First-principles data

BaSr$_2$AlO$_4$F (I4/mcm, #140) by r2SCAN → electron Frohlich coupling 3.98, electron polaron binding 223 meV, electron polaron mass 3.0 m_e, hole Frohlich coupling 5.59, mean longitudinal polar phonon 53 meV
ordered Mg$_{0.25}$Cd$_{0.5}$Zn$_{0.25}$Te (I$\bar{4}$, #82) by r2SCAN+rVV10 and r2SCAN → electron Frohlich coupling 0.371, electron polaron binding 8.7 meV, electron polaron mass 0.14 m_e, hole Frohlich coupling 0.811, hole polaron binding 19 meV, hole polaron mass 0.84 m_e
wurtzite-stannite Cu$_2$ZnSiSe$_4$ by r2SCAN → electron Frohlich coupling 0.212, electron polaron binding 6.2 meV, electron polaron mass 0.14 m_e, hole Frohlich coupling 0.460, hole polaron binding 14 meV, mean longitudinal polar phonon 29 meV